Y5PdCu4 [P4/mmm], (110) surface, 9.7 Å film by HSE06 -> density of states within about 0.2 eV of the Fermi energy 0.659 states/eV per atom
(100) tetragonal SrIrCoB2 surface [#119], slab thickness = 5.6 Å by PBEsol -> density of states within about 0.2 eV of the Fermi energy 0.573 states/eV per atom
Mn2CoPd3 [Cmmm], on the lattice of Mn2CoNi3 by r²SCAN -> density of states within about 0.2 eV of the Fermi energy 0.552 states/eV per atom, spin polarization ratio near the Fermi energy -38.85 %, highest spin magnetic moment among all atomic sites 3.605 Bohr magnetons
(11-20) trigonal Mn2ZnO6 surface [#162], slab thickness = 9.6 Å by PBEsol -> density of states within about 0.2 eV of the Fermi energy 0.373 states/eV per atom, spin polarization ratio near the Fermi energy 99.98 %, highest spin magnetic moment among all atomic sites 2.166 Bohr magnetons
cubic ScNi [#221] by PBEsol -> density of states within about 0.2 eV of the Fermi energy 0.668 states/eV per atom, average electron speed at the Fermi level 5.857 10⁵ m/s
LaZn [Pm-3m], on the lattice of LuZn by mBEEF -> density of states within about 0.2 eV of the Fermi energy 0.829 states/eV per atom, average electron speed at the Fermi level 5.491 10⁵ m/s
(110) tetragonal PdAg8 surface [#139], slab thickness = 12.1 Å by HSE06 -> density of states within about 0.2 eV of the Fermi energy 0.199 states/eV per atom
rhombohedral Ge2RuNbO6 [#146] by r²SCAN -> density of states within about 0.2 eV of the Fermi energy 0.367 states/eV per atom, spin polarization ratio near the Fermi energy -70.52 %, highest spin magnetic moment among all atomic sites 0.553 Bohr magnetons